Q: What does r2SCAN+rVV10, harmonic, at constant volume give for MoF6 (space group Pnma)?
A: The r²SCAN-calculated harmonic lattice heat capacity C_v at 298 K is 137.2 J/(mol K).

Q: What does r2SCAN, harmonic, at constant volume give for MgTi3N4 (space group Cmmm)?
A: The r²SCAN-calculated harmonic lattice heat capacity C_v at 298 K is 144.0 J/(mol K).

Task: estimate the r2SCAN, harmonic, at constant volume result for Mg2TaAlB8 (space group P6/mmm).
Answer: r²SCAN-calculated harmonic lattice heat capacity C_v at 298 K 186 J/(mol K)

Task: estimate the r2SCAN+rVV10, harmonic, at constant volume result for Ba3Zn2Sb4 (space group C2/m).
Answer: r²SCAN-calculated harmonic lattice heat capacity C_v at 298 K 219.6 J/(mol K)

Task: estimate the r2SCAN, harmonic, at constant volume result for CoAl5(BO3)6 (space group P-3).
Answer: r²SCAN-calculated harmonic lattice heat capacity C_v at 298 K 414 J/(mol K)

Q: What does r2SCAN, harmonic, at constant volume give for Cr3Mo3N5 (space group Cm)?
A: The r²SCAN-calculated harmonic lattice heat capacity C_v at 298 K is 207 J/(mol K).

Q: What does r2SCAN, harmonic, at constant volume give for Bi2ZnO6 (space group P42/mnm)?
A: The r²SCAN-calculated harmonic lattice heat capacity C_v at 298 K is 179.1 J/(mol K).

Q: What does r2SCAN, harmonic, at constant volume give for PdSi12As6 (space group R-3) (element: Pd)?
A: The r²SCAN-calculated harmonic lattice heat capacity C_v at 298 K is 403 J/(mol K).

Q: What does r2SCAN, harmonic, at constant volume give for Cu5Sn (space group F-43m)?
A: The r²SCAN-calculated harmonic lattice heat capacity C_v at 298 K is 142.8 J/(mol K).

Q: What does r2SCAN, harmonic, at constant volume give for SnGe2O6 (space group P-31m)?
A: The r²SCAN-calculated harmonic lattice heat capacity C_v at 298 K is 155.7 J/(mol K).

Q: What does r2SCAN, harmonic, at constant volume give for Ag4Zn3 (space group I4/mmm)?
A: The r²SCAN-calculated harmonic lattice heat capacity C_v at 298 K is 170.1 J/(mol K).

Q: What does r2SCAN+rVV10, harmonic, at constant volume give for mitrofanovite Pt3Te4 (space group R-3m)?
A: The r²SCAN-calculated harmonic lattice heat capacity C_v at 298 K is 168.7 J/(mol K).